With HSE06+D3, we obtain for C$_7$H$_6$N$_4$Se in P$\bar{1}$ a volume of the conventional unit cell (Z = 2) of 409.5 Å³. With PET-OMat-S (machine-learned potential), we obtain for PbSnSSe in Pmm2 a cell volume V (4 atoms) of 112.9 Å³. With PBEsol, we obtain for RbScO$_2$ in I$\bar{4}$2d a unit-cell volume of 300.1 Å³, a number of formula units Z of 4 and a volume per atom of 18.76 Å³. With r²SCAN, we obtain for TaNbC2 in P-6m2 a cell volume of 52.40 Å³ and a number of formula units Z of 1. Calculations on BaMg$_2$ in P6$_3$/mmc with PBE+D3(BJ) (remark: doubtful: the cell isn't fully relaxed) yield a cell volume (Z = 4) of 392.1 Å³. Calculations on HfSe$_2$ in Pa$\bar{3}$ with rev-vdW-DF2 yield a unit cell volume of 282.9 Å³ and a number of atoms in the cell of 12. With r²SCAN+rVV10, we obtain for FrN$_4$ in P6/mmm a volume of the conventional unit cell (Z = 1) of 104.2 Å³ and a volume per atom of 20.85 Å³. Calculations on Hf2VPtSe6Te2 in Pm with r²SCAN+D3(BJ) yield a unit cell volume of 295.3 Å³, a number of atoms in the cell of 12 and a volume per atom of 24.61 Å³. With r²SCAN, we obtain for HfTi$_3$N$_4$ in Pm$\bar{3}$m a volume of the conventional unit cell of 80.96 Å³, a number of formula units Z of 1 and a volume per atom of 10.12 Å³. Calculations on Na$_3$H$_2$F in I4/mmm with vdW-DF yield a volume of the conventional unit cell (Z = 2) of 169.1 Å³. Calculations on SrZn2F6 in C2/m with r²SCAN yield a volume of the conventional unit cell (Z = 2) of 263.4 Å³. With r²SCAN, we obtain for Ge3WN6 in P3m1 a unit cell volume of 354.6 Å³ and a number of formula units Z of 3.